Compound; Symmetry; Functional; Result
CoRh2Te4; C2/m; r²SCAN; bulk resistivity times mean free path along the axis where the product is largest 81.5 ×10⁻¹⁶ Ω m²
MgHfCuIn; P4mm; r²SCAN; "bulk resistivity times mean free path along the axis where the product is largest 16.5 ×10⁻¹⁶ Ω m²; degree of spin polarization of the current -9 %"
NbNi3Pd2; Cmmm; r²SCAN; bulk resistivity times mean free path along the axis where the product is largest 19.8 ×10⁻¹⁶ Ω m²
Be; P63/mmc; r²SCAN; bulk resistivity times mean free path along the axis where the product is largest 25.4 ×10⁻¹⁶ Ω m²
Gd3RhAu2In3; P-62m; r²SCAN; bulk resistivity times mean free path along the axis where the product is largest 37.1 ×10⁻¹⁶ Ω m²
Ag5MnCl8; I-4; r²SCAN+U+rVV10; "bulk resistivity times mean free path along the axis where the product is largest 66.8 ×10⁻¹⁶ Ω m²; degree of spin polarization of the current 0.0 %"
La3Ir8In; R3m; r²SCAN; bulk resistivity times mean free path along the axis where the product is largest 17.1 ×10⁻¹⁶ Ω m²
CaCu3Ga2; P6/mmm; r²SCAN; bulk resistivity times mean free path along the axis where the product is largest 14.0 ×10⁻¹⁶ Ω m²
MgMn6Ge6; Immm; r²SCAN; bulk resistivity times mean free path along the axis where the product is largest 96.9 ×10⁻¹⁶ Ω m²
Hf3ZrMn2; P4/mmm; r²SCAN; bulk resistivity times mean free path along the axis where the product is largest 31.0 ×10⁻¹⁶ Ω m²
SrPt2Zn2; I4/mmm; r²SCAN; bulk resistivity times mean free path along the axis where the product is largest 68.0 ×10⁻¹⁶ Ω m²
ScO; P63/mmc; r²SCAN; bulk resistivity times mean free path along the axis where the product is largest 29.3 ×10⁻¹⁶ Ω m²
Ca2MgPd4As3; P-4m2; r²SCAN; bulk resistivity times mean free path along the axis where the product is largest 18.9 ×10⁻¹⁶ Ω m²
La2Ag2Al3; Cmcm; r²SCAN; "bulk resistivity times mean free path along the axis where the product is largest 33.8 ×10⁻¹⁶ Ω m²; degree of spin polarization of the current 0.0 %"
Sr2Cu3ZnSn4; P-4m2; r²SCAN; bulk resistivity times mean free path along the axis where the product is largest 27.6 ×10⁻¹⁶ Ω m²
Co2NiSb6; P-31m; r²SCAN; bulk resistivity times mean free path along the axis where the product is largest 20.3 ×10⁻¹⁶ Ω m²
Hf2ZrRu5B2; P4/mbm; r²SCAN; bulk resistivity times mean free path along the axis where the product is largest 18.7 ×10⁻¹⁶ Ω m²
Hf3ZrCo; Cmmm; r²SCAN; bulk resistivity times mean free path along the axis where the product is largest 27.5 ×10⁻¹⁶ Ω m²
TaRu2P; Cmcm; r²SCAN; bulk resistivity times mean free path along the axis where the product is largest 33.8 ×10⁻¹⁶ Ω m²
CaPt4Ga2Al; R-3m; r²SCAN; bulk resistivity times mean free path along the axis where the product is largest 20.0 ×10⁻¹⁶ Ω m²
Sr2ZnGa3Ge4; P-4m2; r²SCAN; bulk resistivity times mean free path along the axis where the product is largest 192 ×10⁻¹⁶ Ω m²
Ca3Mg7Cu4; C2/m; r²SCAN; bulk resistivity times mean free path along the axis where the product is largest 21.5 ×10⁻¹⁶ Ω m²
WRh5; Amm2; r²SCAN; bulk resistivity times mean free path along the axis where the product is largest 18.8 ×10⁻¹⁶ Ω m²
Sc3HfAu4; R-3m; r²SCAN; bulk resistivity times mean free path along the axis where the product is largest 12.0 ×10⁻¹⁶ Ω m²